Simulation summary

ZnBi$_7$PbLi$_7$Cl$_{32}$ in P-4
functional: r2SCAN+rVV10
conventional cell volume (48 atoms): 1132 Å³

TiW$_2$S$_6$ in P-6m2
functional: rVV10
cell volume V (Z = 1): 174.7 Å³
volume per atom: 19.41 Å³

CdMg$_3$F$_8$ in Pmmm
functional: SevenNet-l3i5+D3(BJ) (machine-learned potential)
unit-cell volume: 148.2 Å³
number of atoms in the cell: 12

Ga$_6$P$_2$AsSb$_3$ in P3m1
functional: r²SCAN
unit-cell volume: 298.7 Å³
number of atoms in the cell: 12

Ga$_2$Tl$_2$S$_3$Se in Pm
functional: HSE
unit cell volume: 196.2 Å³
number of atoms in the cell: 8
volume per atom: 24.53 Å³

AuMn$_2$Ge in P4/mmm
functional: GGA-PBE
cell volume (4 atoms): 62.67 Å³
volume per atom: 15.67 Å³

In$_9$Ir$_2$Ba in P6/mmm
functional: MACE-MPA-0 (machine-learned potential)
unit cell volume: 303.6 Å³
number of formula units Z: 1

RbSbSe$_2$ in C2/c
functional: r2SCAN+rVV10
cell volume: 566.4 Å³
number of formula units Z: 4
volume per atom: 35.40 Å³

Zn$_4$Pd$_4$Ti$_3$ in Immm
functional: r²SCAN
volume of the unit cell (Z = 2): 325.2 Å³

cubic boron arsenide in F-43m
functional: r2SCANh
cell volume: 108.8 Å³
number of atoms in the cell: 8

Ag$_6$NbTa$_2$ in R-3m
functional: r²SCAN
cell volume (hexagonal axes, Z = 3): 460.9 Å³
volume per atom: 17.07 Å³

SrCu4P2 in R-3m
functional: HSE12s
unit cell volume (hexagonal axes, 21 atoms): 337.7 Å³

HgZn3Te4 in Amm2
functional: GGA-PBEsol
unit cell volume (16 atoms): 472.4 Å³

TiSnSr$_2$O$_6$ in P4/mmm
functional: GGA-PBE
volume of the unit cell: 130.2 Å³
number of formula units Z: 1

TiNiSi4 in R-3m
functional: GGA-PBEsol
cell volume (hexagonal axes): 260.0 Å³
number of formula units Z: 3

SnInLi$_5$ in R3m
functional: r²SCAN
unit cell volume (hexagonal axes): 382.6 Å³
number of atoms in the cell: 21